First-principles data

Task: estimate the r2SCAN+D3(BJ) result for C4H9NO2Se (#2).
Answer: lattice constant a 5.181 Å, lattice constant b 5.463 Å, lattice constant c 11.47 Å, density 2.011 g/cm³, mean distance to the nearest neighbour 1.152 Å and shortest distance from Se to its first shell of neighbours 1.468 Å

Task: estimate the GGA-PBEsol result for Fe1 Ni5 Pd2 (#139) (under 3 GPa pressure).
Answer: lattice constant a 3.628 Å, lattice constant c 13.93 Å, density 10.19 g/cm³, mean distance to the nearest neighbour 2.461 Å, shortest distance from Fe to its first shell of neighbours 2.427 Å and longest distance from Fe to its first shell of neighbours 2.565 Å